Crystal & Symmetry & Case & Functional & Result \\
\hline
Pd$_2$CuAg$_2$ & C2/c, No. 15 & - & r2SCAN & palladium 4d density of states at the Fermi energy per eV per palladium atom 0.35; copper 3d density of states at the Fermi energy per eV per copper atom 0.10; silver 4d density of states at the Fermi energy per eV per silver atom 0.043 \\
NaInSnS$_4$ & I$\bar{4}$, No. 82 & - & r2SCAN+rVV10 with HSE06 band edges & p-type pinning level above the valence band edge 1.45 eV \\
Mn(NH$_3$)$_2$F$_2$ & C2/m, No. 12 & - & r2SCAN+U+rVV10 & average QTAIM atomic volume of Mn 10.4 Å^3; average QTAIM atomic volume of N 15.4 Å^3; average QTAIM atomic volume of H 3.0 Å^3; average QTAIM atomic volume of F 15.1 Å^3 \\
VPtSe3Te & Cm & +3% biaxial strain in the (100) plane & r2SCAN+D3(BJ) & largest local spin magnetic moment μ$_{spin}$ 1.449 Bohr magnetons; E$_{strain}$ 15.43 meV atom⁻¹; mean biaxial stress (tension positive) 3.423 GPa \\
TaRh & P4/mmm, No. 123 & cell parameters taken from VRh & PBEsol & lowest ω$_{opt}$(Γ) (< 0 if imaginary) 198.2 cm⁻¹ \\
Lu$_2$Ti$_2$O$_7$(001) slab & C2/m, No. 12 & top layer half a plane of O, then Ti & r2SCAN & shift of the outer O atoms toward the vacuum, relative to the slab midplane 1.14 Å \\
Pb$_2$Bi$_2$S$_3$Po$_2$ & P$\bar{3}$m1, No. 164 & - & mBEEF & electron effective mass m* 0.09 m0 \\
Ti2CoPdCu2Al2 & P-4m2 & - & r2SCAN & electric field gradient (EFG) V$_{zz}$ at titanium nuclei -0.38 ×10²¹ V/m²; EFG asymmetry (Ti) 0.47; Ti quadrupolar coupling constant C$_Q$ (absolute value) 2.28 MHz; highest ν$_{NQR}$(Ti) 0.477 MHz; electric field gradient (EFG) V$_{zz}$ at cobalt nuclei 0.24 ×10²¹ V/m²; EFG asymmetry (Co) 0.55 \\